With r²SCAN+U, we obtain for CrPaZrO6 (chromium protactinium zirconium oxide) (space group P-31c, trigonal) a mean electron effective mass of 2.20 electron masses. With r²SCAN, we obtain for W2Fe21C6 (space group Fm-3m) a net magnetic moment of 1.49 μB per atom.